First-principles data

[r²SCAN] WV6Ge (No. 200) (remark: metallic, and in good metals electrons carry most of the heat): electronic heat conductivity λe at 300 K by the Wiedemann–Franz–Lorenz law = 7.8 W/(m K), bulk-to-shear modulus ratio = 2.40, vl = 6.11 km s⁻¹, shear-wave speed cs = 3.16 km s⁻¹, mean sound velocity vm = 3.54 km s⁻¹, Debye temperature (ΘD) = 440 K, minimum lattice thermal conductivity κ_min = 1.2 W/(m K)
[r²SCAN] SnGaNb4C2 (No. 187) (remark: metallic, and in good metals electrons carry most of the heat): electronic heat conductivity λe at 300 K by the Wiedemann–Franz–Lorenz law = 28 W/(m K), bulk-to-shear modulus ratio = 1.87, vl = 6.18 km s⁻¹, shear-wave speed cs = 3.45 km s⁻¹, mean sound velocity vm = 3.84 km s⁻¹, Debye temperature (ΘD) = 462 K, minimum lattice thermal conductivity κ_min = 1.2 W/(m K)
[r²SCAN] Pd3Sr2 (No. 71) (remark: metallic, and in good metals electrons carry most of the heat): Wiedemann–Franz estimate of the electron thermal conductivity in PBEsol at 300 K = 52 W/(m K), bulk-to-shear modulus ratio = 2.68, vl = 3.79 km s⁻¹, shear-wave speed cs = 1.89 km s⁻¹, mean sound velocity vm = 2.12 km s⁻¹, Debye temperature (ΘD) = 221 K, minimum lattice thermal conductivity κ_min = 0.52 W/(m K)